Compound, Space group, Method, Remark, Result
MgAuGa2, Cmcm, r²SCAN, -, elastic constant (C44) 39.8 GPa; elastic constant (C55) 46.5 GPa; elastic constant (C66) 17.1 GPa
PdPt₉Cu₂ intermetallic, "P4/mmm, No. 123", r²SCAN, -, elastic constant (C11) 322 GPa; elastic constant (C12) 218 GPa; elastic constant (C13) 208 GPa; elastic constant (C33) 322 GPa; elastic constant (C44) 96.6 GPa; elastic constant (C66) 109 GPa
VSb₂Se₄, "C2/m, No. 12", r2SCAN+rVV10, -, elastic constant (C11) 52.3 GPa; elastic constant (C12) 28.4 GPa; elastic constant (C13) 17.1 GPa; elastic constant (C22) 93.7 GPa; elastic constant (C23) 16.6 GPa; elastic constant (C33) 23.5 GPa
Ni4Fe4PdS8, F-43m, r²SCAN, -, elastic constant (C11) 115 GPa; elastic constant (C12) 65.8 GPa; elastic constant (C44) 34.6 GPa
hafnium zirconium silver nitride HfZr₂AgN, "P4/mmm, No. 123", r²SCAN, -, elastic constant (C11) 304 GPa; elastic constant (C12) 78.0 GPa; elastic constant (C13) 88.9 GPa; elastic constant (C33) 311 GPa; elastic constant (C44) 80.6 GPa; elastic constant (C66) 69.6 GPa
Sc8Sb3PTe4, R-3m, r²SCAN, -, elastic constant (C11) 125 GPa; elastic constant (C12) 38.8 GPa; elastic constant (C13) 48.1 GPa; elastic constant (C33) 112 GPa; elastic constant (C44) 53.8 GPa; elastic constant (C14) -15.5 GPa
cesium sodium hexacyanoferrate(III) (Cs₂NaFe(CN)₆), "P2₁/c, No. 14", r²SCAN, -, elastic constant (C46) 0.7 GPa
Ca₃Cu₂ intermetallic, "Cmc2₁, No. 36", r2SCAN+rVV10, -, elastic constant (C11) 54.4 GPa; elastic constant (C12) 24.1 GPa; elastic constant (C13) 23.0 GPa; elastic constant (C22) 47.1 GPa; elastic constant (C23) 18.1 GPa; elastic constant (C33) 41.6 GPa
ordered Ba₀.₅Sr₀.₅Sn₂, "P2/m, No. 10", r²SCAN, -, elastic constant (C46) 14.1 GPa
IrZnGe, P4/nmm, r²SCAN, -, elastic constant (C11) 241 GPa; elastic constant (C12) 97.3 GPa; elastic constant (C13) 105 GPa; elastic constant (C33) 279 GPa; elastic constant (C44) 50.8 GPa; elastic constant (C66) 94.2 GPa
NbCu₂NdBa₂O₈, "P4/mmm, No. 123", r²SCAN, -, elastic constant (C11) 319 GPa; elastic constant (C12) 114 GPa; elastic constant (C13) 73.5 GPa; elastic constant (C33) 167 GPa; elastic constant (C44) 61.9 GPa; elastic constant (C66) 103 GPa
C₁₄H₁₁NO₂, "P1̄, No. 2", r2SCAN+rVV10, -, elastic constant (C24) 10.7 GPa; elastic constant (C25) 2.2 GPa; elastic constant (C26) 1.8 GPa; elastic constant (C34) 3.8 GPa; elastic constant (C35) 3.2 GPa; elastic constant (C36) 4.3 GPa
HfTiNbRh intermetallic, "P4mm, No. 99", r²SCAN, elastically unstable, elastic constant (C11) 184 GPa; elastic constant (C12) 197 GPa; elastic constant (C13) 122 GPa; elastic constant (C33) 208 GPa; elastic constant (C44) 77.8 GPa; elastic constant (C66) 58.6 GPa
ordered SrMg₀.₈Zn₀.₂, "P4/mmm, No. 123", r²SCAN, -, elastic constant (C11) 32.7 GPa; elastic constant (C12) 15.0 GPa; elastic constant (C13) 17.6 GPa; elastic constant (C33) 29.8 GPa; elastic constant (C44) 21.8 GPa; elastic constant (C66) 18.2 GPa
Sr₂CuSe₂O₆Cl₂, "P2₁/c, No. 14", r²SCAN, -, elastic constant (C11) 135 GPa; elastic constant (C12) 32.3 GPa; elastic constant (C13) 42.1 GPa; elastic constant (C22) 82.6 GPa; elastic constant (C23) 40.2 GPa; elastic constant (C33) 64.4 GPa
fibrous red phosphorus, -, r2SCAN+rVV10, -, elastic constant (C24) -5.0 GPa; elastic constant (C25) -0.3 GPa; elastic constant (C26) 46.6 GPa; elastic constant (C34) 2.7 GPa; elastic constant (C35) -2.9 GPa; elastic constant (C36) 1.2 GPa
Ag₂Al₅ intermetallic, "R3̄m, No. 166", r²SCAN, -, elastic constant (C11) 131 GPa; elastic constant (C12) 70.5 GPa; elastic constant (C13) 82.0 GPa; elastic constant (C33) 160 GPa; elastic constant (C44) 45.2 GPa; elastic constant (C14) -13.8 GPa
yttrium aluminum boride Y₂AlB₂, "Cmmm, No. 65", r²SCAN, -, elastic constant (C11) 252 GPa; elastic constant (C12) 65.1 GPa; elastic constant (C13) 52.8 GPa; elastic constant (C22) 106 GPa; elastic constant (C23) 84.3 GPa; elastic constant (C33) 182 GPa
TcAl₆ intermetallic, "Cmcm, No. 63", r²SCAN, -, elastic constant (C11) 261 GPa; elastic constant (C12) 50.3 GPa; elastic constant (C13) 62.2 GPa; elastic constant (C22) 225 GPa; elastic constant (C23) 76.1 GPa; elastic constant (C33) 193 GPa
Zr₃AsTe₃, "P2₁/m, No. 11", r2SCAN+rVV10, -, elastic constant (C11) 115 GPa; elastic constant (C12) 55.4 GPa; elastic constant (C13) 17.9 GPa; elastic constant (C22) 115 GPa; elastic constant (C23) 13.0 GPa; elastic constant (C33) 150 GPa
CrPd₂Au₆ intermetallic, "C2/m, No. 12", r²SCAN, -, elastic constant (C11) 183 GPa; elastic constant (C12) 142 GPa; elastic constant (C13) 134 GPa; elastic constant (C22) 183 GPa; elastic constant (C23) 139 GPa; elastic constant (C33) 188 GPa
C₂H₈Cl₅Hg₂N, "P2₁/c, No. 14", r2SCAN+rVV10, -, elastic constant (C11) 27.4 GPa; elastic constant (C12) 10.3 GPa; elastic constant (C13) 10.0 GPa; elastic constant (C22) 22.5 GPa; elastic constant (C23) 9.8 GPa; elastic constant (C33) 18.3 GPa
bismuth titanium molybdenum oxide Bi₆Ti₃MoO₁₈, "P1, No. 1", r²SCAN, -, elastic constant (C45) 0.6 GPa; elastic constant (C46) 1.3 GPa; elastic constant (C56) 4.4 GPa
scandium iron silicide ScFeSi₂, "Cmce, No. 64", r²SCAN, -, elastic constant (C11) 297 GPa; elastic constant (C12) 49.0 GPa; elastic constant (C13) 69.3 GPa; elastic constant (C22) 259 GPa; elastic constant (C23) 63.9 GPa; elastic constant (C33) 323 GPa
Cu₂Au intermetallic, "Cmcm, No. 63", r²SCAN, -, elastic constant (C11) 178 GPa; elastic constant (C12) 143 GPa; elastic constant (C13) 150 GPa; elastic constant (C22) 199 GPa; elastic constant (C23) 135 GPa; elastic constant (C33) 202 GPa
C₁₄H₁₈O₂, "P1̄, No. 2", r2SCAN+rVV10, -, elastic constant (C11) 17.4 GPa; elastic constant (C12) 9.5 GPa; elastic constant (C13) 9.8 GPa; elastic constant (C22) 21.1 GPa; elastic constant (C23) 8.9 GPa; elastic constant (C33) 16.0 GPa
calcium tellurate (CaTeO₄), "Pbcn, No. 60", r²SCAN, -, elastic constant (C11) 113 GPa; elastic constant (C12) 63.7 GPa; elastic constant (C13) 64.6 GPa; elastic constant (C22) 178 GPa; elastic constant (C23) 70.1 GPa; elastic constant (C33) 191 GPa
SrPd4Ag, F-43m, r²SCAN, -, elastic constant (C11) 146 GPa; elastic constant (C12) 89.0 GPa; elastic constant (C44) 37.4 GPa
AsOF3, P1, r2SCAN+rVV10, -, elastic constant (C24) 0.4 GPa; elastic constant (C25) -1.0 GPa; elastic constant (C26) -0.9 GPa; elastic constant (C34) -1.2 GPa; elastic constant (C35) -2.2 GPa; elastic constant (C36) -1.4 GPa
HfTiAl intermetallic, "P6₃/mmc, No. 194", r²SCAN, -, elastic constant (C11) 229 GPa; elastic constant (C12) 93.2 GPa; elastic constant (C13) 54.7 GPa; elastic constant (C33) 215 GPa; elastic constant (C44) 83.1 GPa
Sr2Ca2Cu3GaO9, Ima2, r²SCAN, -, elastic constant (C44) 65.8 GPa; elastic constant (C55) 51.6 GPa; elastic constant (C66) 53.1 GPa
sodium carbide (Na₂C₂), "I4₁/acd, No. 142", r²SCAN, -, elastic constant (C11) 52.1 GPa; elastic constant (C12) 27.2 GPa; elastic constant (C13) 17.4 GPa; elastic constant (C33) 58.0 GPa; elastic constant (C44) 13.5 GPa; elastic constant (C66) 25.7 GPa